* tetragonal SnGe7 (tin germanide) (I-42m, no. 121): MACE-MPA-0 (machine-learned potential) volume of the unit cell 394.7 Å³, number of formula units Z 2
* KSnSb (P63mc): LDA unit cell volume 202.9 Å³, number of formula units Z 2
* trigonal Ge2Zn2SeTe3 (P3m1, no. 156): r2SCAN+rVV10 volume of the conventional unit cell 255.3 Å³, number of formula units Z 1, volume per atom 31.92 Å³
* tetragonal Ba-Pd-Sn compound BaPd2Sn2 (P4/nmm, no. 129): GGA-PBEsol unit cell volume 237.5 Å³, number of atoms in the cell 10
* CuBe2GaTe4 (I-4): r2SCANh unit-cell volume 396.0 Å³, number of formula units Z 2
* tetragonal Cu2CdCl4 (copper cadmium chloride) (P-42m, no. 111): HSE unit cell volume (7 atoms) 172.2 Å³, volume per atom 24.60 Å³
* orthorhombic GaO (gallium oxide) (Immm, no. 71): r²SCAN cell volume 107.1 Å³, number of atoms in the cell 8, volume per atom 13.38 Å³
* ZnGeBiAs (R3m): r2SCAN+rVV10 unit cell volume (hexagonal axes) 323.9 Å³, number of formula units Z 3
* ilmenite BiNaO3: HSE cell volume V (hexagonal axes) 431.1 Å³, number of formula units Z 6, volume per atom 14.37 Å³
* tetragonal Pd3Te (palladium telluride) (I-4, no. 82): MACE-MPA-0 (machine-learned potential) unit cell volume 565.5 Å³, number of formula units Z 8
* orthorhombic Na5InO4 (sodium indium oxide) (Pmmn, no. 59): GGA-PBE unit cell volume 317.6 Å³, number of atoms in the cell 20
* monoclinic Pd2Pb2Ge (palladium lead germanide) (Cm, no. 8): r²SCAN volume of the unit cell (Z = 4) 431.6 Å³, volume per atom 21.58 Å³
* hexagonal Mg-Pt-Sn compound Mg2PtSn (P63/mmc, no. 194): AM05 unit cell volume (Z = 2) 157.1 Å³, volume per atom 19.64 Å³
* monoclinic In3AlN4 (indium aluminum nitride) (Pm, no. 6): GGA-PBE volume of the unit cell (8 atoms) 116.5 Å³, volume per atom 14.56 Å³
* monoclinic InLuSi2O7 (C2, no. 5): MACE-MPA-0 (machine-learned potential) unit cell volume 276.8 Å³, number of formula units Z 2
* orthorhombic CdCaAsI (Pmm2, no. 25): GGA-PBE cell volume V 159.3 Å³, number of atoms in the cell 4
* FeSi (P21/c): r²SCAN volume of the unit cell (8 atoms) 87.60 Å³
* AgScSe2 (P-3m1): r²SCAN unit cell volume (Z = 1) 87.28 Å³
* rhombohedral In5NP2As2 (R3m, no. 160): GFN1-xTB (tight binding) unit cell volume (hexagonal axes) 750.4 Å³, number of formula units Z 3, volume per atom 25.01 Å³
* orthorhombic InGaAlAs3 (indium gallium aluminum arsenide) (Imm2, no. 44): MACE-MPA-0 (machine-learned potential) volume of the unit cell 305.7 Å³, number of atoms in the cell 12
* rhombohedral SnZn2SiO6 (R3, no. 146): SevenNet-l3i5 (machine-learned potential) conventional cell volume (hexagonal axes) 318.7 Å³, number of formula units Z 3
* NaScTiO4 (Pnma): r2SCAN+rVV10 cell volume (Z = 4) 308.3 Å³
* Hf3Ir2PdGaAl2 (Amm2): LDA cell volume V (Z = 2) 294.7 Å³
* hexagonal Ta-Ni-Os compound TaNiOs (P63/mmc, no. 194): r²SCAN volume of the conventional unit cell 83.28 Å³, number of atoms in the cell 6
* hexagonal Rh-Sn compound Rh3Sn (P63/mmc, no. 194): GGA-PBE unit cell volume (Z = 2) 124.1 Å³
* CaZnFe4O8 (R3m): GGA-PBE volume of the conventional unit cell (hexagonal axes) 473.9 Å³, number of formula units Z 3
* rhombohedral Ti2InN (titanium indium nitride) (R3m, no. 160): rSCAN volume of the conventional unit cell (hexagonal axes) 171.8 Å³, number of formula units Z 3
* orthorhombic Hf2AlB2 (hafnium aluminum boride) (Cmmm, no. 65): SevenNet-l3i5 (machine-learned potential) unit-cell volume 133.1 Å³, number of atoms in the cell 10, volume per atom 13.31 Å³
* hexagonal TiSiO4 (P63mc, no. 186): SevenNet-l3i5 (machine-learned potential) volume of the conventional unit cell 251.9 Å³, number of formula units Z 2
* hexagonal Ba-Al compound Ba3Al5 (P63/mmc, no. 194): r²SCAN conventional cell volume (Z = 2) 469.4 Å³, volume per atom 29.34 Å³
* η-Sn4Au (Ccce, no. 68): GGA-PBEsol conventional cell volume 496.8 Å³, number of formula units Z 4
* SbAs5S3Se6 (Cm): PET-OMAD-S+D3(BJ) (machine-learned potential) unit cell volume 628.5 Å³, number of formula units Z 2, volume per atom 20.95 Å³